DFT results

formula; space group; method; result
SbSeI; #62; r2SCAN+D4; "volume of the conventional unit cell 390.0 Å³; number of formula units Z 4"
Cr2WReTa4; #25; r2SCAN; volume of the unit cell (Z = 1) 124.9 Å³
TaTiGe2Si2; #22; PBEsol; "unit cell volume 356.5 Å³; number of formula units Z 4"
Hf4SnZrO12; #23; PBEsol; conventional cell volume (36 atoms) 881.6 Å³
FeMn2Nb3B4; #59; r2SCAN; unit cell volume (20 atoms) 227.6 Å³
Zn3Hg2SSe4; #160; Stillinger-Weber (force field); "volume of the unit cell (hexagonal axes) 727.7 Å³; number of formula units Z 3"
Hg4CdSeS3Te; #21; PBEsol; unit cell volume (40 atoms) 1104 Å³
antiperovskite MgCo3C; -; PBEsol; volume of the unit cell (5 atoms) 51.79 Å³
SnSi5C6; #156; PET-OMAD-S (machine-learned potential); unit cell volume (Z = 1) 134.7 Å³
InAl5Ga2N8; #6; r2SCAN; "conventional cell volume (16 atoms) 179.5 Å³; volume per atom 11.22 Å³"
Sc2SeS2; P-3m1; HSE06+D3; "volume of the unit cell 100.1 Å³; number of atoms in the cell 5"
Ga4V8CN3; #164; r2SCAN; volume of the unit cell (Z = 1) 186.1 Å³